First-principles data

formula & symmetry & method & optical transmission window width above the lowest-energy plasmon [eV] & width of the photon-energy interval showing hyperbolic behaviour [eV] & chroma C* & CIELAB lightness & colour coordinate a* & colour coordinate b* \\
\hline
KB$_6$ & Pm$\bar{3}$m, #221 & r2SCAN & 0.97 & 0.00 & 71 & 45 & 70 & 15 \\